First-principles data

Task: estimate the rev-vdW-DF2 result for Ta4SeS11 (Pm).
Answer: volume of the unit cell (16 atoms) 302.0 Å³

Task: estimate the HISS result for tetragonal ScZrSi$_{2}$Bi$_{2}$ (P4mm, tetragonal).
Answer: volume of the unit cell 128.8 Å³, number of atoms in the cell 6 and volume per atom 21.47 Å³

Q: What does MACE-MPA-0 (machine-learned potential) give for xenotime-type ScPO$_{4}$?
A: The unit cell volume (Z = 4) is 262.2 Å³.

Task: estimate the PET-MAD-S 1.6 (machine-learned potential) result for InAs (Immm).
Answer: cell volume V 91.95 Å³ and number of formula units Z 2

Q: What does DFT-r2SCAN give for tetragonal Pd$_{12}$Ga$_{3}$Sb (P4/mmm, tetragonal)?
A: The volume of the unit cell (16 atoms) is 240.6 Å³.

Task: estimate the DFT-HSE06 result for monoclinic TaNi$_{2}$Mo$_{8}$ (C2/m, monoclinic).
Answer: volume of the unit cell (22 atoms) 325.9 Å³

Q: What does DFT-PBE give for trigonal MnRuAl (P3m1, trigonal)?
A: The unit cell volume (Z = 2) is 79.92 Å³.

Q: What does r2SCAN+SOC give for Ti6C3N2 (C2/m)?
A: The unit cell volume (Z = 2) is 237.0 Å³ and the volume per atom is 10.77 Å³.

Task: estimate the r2SCAN+rVV10 result for triclinic GeSbO$_{3}$(AsO$_{4}$) (P$\bar{1}$, triclinic).
Answer: unit cell volume 282.0 Å³ and number of formula units Z 2

Q: What does DFT-r2SCAN give for monoclinic Ag$_{3}$Al$_{5}$ (Cm, monoclinic)?
A: The unit cell volume (Z = 2) is 261.3 Å³.

Q: What does DFT-HSE06 give for orthorhombic Sr$_{3}$Fe$_{2}$O$_{5}$ (Immm, orthorhombic)?
A: The conventional cell volume is 291.5 Å³ and the number of atoms in the cell is 20.

Task: estimate the N12 result for cubic AuCuGaAl (F$\bar{4}$3m, cubic).
Answer: unit cell volume (Z = 4) 243.8 Å³

Q: What does HSE06+D3 give for rhombohedral SbGaSSe$_{2}$ (R3m, rhombohedral)?
A: The conventional cell volume (hexagonal axes) is 388.3 Å³, the number of atoms in the cell is 15 and the volume per atom is 25.88 Å³.

Task: estimate the PET-OMAD-S (machine-learned potential) result for hexagonal CdZn (P$\bar{6}$m2, hexagonal) (remark: doubtful: it relaxed to a cell whose proportions differ from the given one's by over 8%).
Answer: unit cell volume (2 atoms) 35.43 Å³

Task: estimate the PET-OMat-S (machine-learned potential) result for NaLi2Sb (R3m).
Answer: cell volume (hexagonal axes, Z = 3) 305.4 Å³

Task: estimate the DFT-PBEsol result for orthorhombic FeIr$_{3}$ (Cmcm, orthorhombic).
Answer: unit cell volume 214.1 Å³ and number of formula units Z 4

Q: What does DFT (LDA) give for MgYCu2 (P63/mmc)?
A: The unit cell volume is 138.5 Å³, the number of atoms in the cell is 8 and the volume per atom is 17.31 Å³.

Q: What does r2SCAN+rVV10 give for AlBSF4 (P-1)?
A: The cell volume V is 961.1 Å³ and the number of formula units Z is 10.

Task: estimate the DFT-r2SCAN result for orthorhombic Li$_{2}$MgGeO$_{4}$ (Pmn2$_{1}$, orthorhombic).
Answer: cell volume (16 atoms) 171.7 Å³ and volume per atom 10.73 Å³

Q: What does DFT-PBEsol give for orthorhombic IrPtSi$_{2}$ (Pmn2$_{1}$, orthorhombic)?
A: The unit cell volume (Z = 2) is 116.0 Å³.

Task: estimate the DFT-r2SCAN result for Ti3V2Mo (Cmmm) (remark: not the ground state; doubtful).
Answer: cell volume (Z = 2) 184.7 Å³

Q: What does DFT-HSE06 give for MgRuAl (Pmmm) (remark: doubtful)?
A: The unit cell volume (3 atoms) is 54.49 Å³.

Task: estimate the PET-OMat-S (machine-learned potential) result for scheelite-type ScVO4 (I41/a).
Answer: unit cell volume 260.0 Å³ and number of formula units Z 4

Q: What does r2SCAN+rVV10 give for orthorhombic CaSc$_{2}$O$_{4}$ (Pnma, orthorhombic)?
A: The cell volume (Z = 4) is 325.4 Å³ and the volume per atom is 11.62 Å³.

Task: estimate the DFT-r2SCAN result for rhombohedral MgSiO$_{3}$ (R3c, rhombohedral).
Answer: cell volume (hexagonal axes) 250.6 Å³ and number of formula units Z 6

Q: What does DFT-PBEsol give for monoclinic Hf$_{4}$Co$_{2}$Ni$_{2}$Si$_{5}$Ge$_{3}$ (Cm, monoclinic)?
A: The cell volume V is 454.7 Å³, the number of atoms in the cell is 32 and the volume per atom is 14.21 Å³.

Task: estimate the DFT-PBE result for Ge-I.
Answer: unit cell volume 191.8 Å³ and number of atoms in the cell 8

Q: What does PET-MAD-S 1.6+D3(BJ) (machine-learned potential) give for monoclinic C$_{6}$Cl$_{6}$ (P2$_{1}$/c, monoclinic)?
A: The cell volume is 447.4 Å³ and the number of formula units Z is 2.

Q: What does PET-OMAD-S+D3(BJ) (machine-learned potential) give for tungstenite (WS$_{2}$) (P6$_{3}$/mmc, hexagonal)?
A: The unit-cell volume (Z = 2) is 99.17 Å³ and the volume per atom is 16.53 Å³.

Q: What does DFT-PBE give for tetragonal VPt (P4/mmm, tetragonal)?
A: The volume of the conventional unit cell (Z = 1) is 28.54 Å³ and the volume per atom is 14.27 Å³.

Q: What does DFT-r2SCAN give for cubic CaHfPt$_{2}$ (Fm$\bar{3}$m, cubic)?
A: The cell volume V is 303.0 Å³ and the number of atoms in the cell is 16.

Task: estimate the PW91 result for Co (Fm-3m).
Answer: unit cell volume (4 atoms) 43.88 Å³ and volume per atom 10.97 Å³